Simulation summary

At the r²SCAN level, the barium tantalum oxide Ba2TaO4 (I4/mmm) shows a misfit strain for the best symmetry-preserving match to SrTiO3(001) of 4.5 %, a MCIA on SrTiO3(001) (mismatch ≤ 2%) of 137 Å², a misfit strain for the best simple symmetry-preserving match to SrTiO3(001) of 4.46 % and a lattice mismatch strain with the SrTiO3(001) substrate at the best simple match of 4.5 %.